Calculated properties

AuSi2Sr2 (C2/m) | r2SCAN | unit cell volume: 514.8 Å³ | number of formula units Z: 4
AgCoSn2 (Pmn21) | r2SCAN | unit cell volume: 156.9 Å³ | number of formula units Z: 2 | volume per atom: 19.61 Å³
CrSe6Zr3 (R-3) | N12 | unit cell volume (hexagonal axes): 614.9 Å³ | number of formula units Z: 3 | volume per atom: 20.50 Å³
ScGaN2 (Pmc21) | HSE06 | unit cell volume (8 atoms): 102.1 Å³